NbMoSe3Te in P3m1 | DFT-LDA | unit-cell volume: 128.2 Å³ | number of atoms in the cell: 6 | volume per atom: 21.37 Å³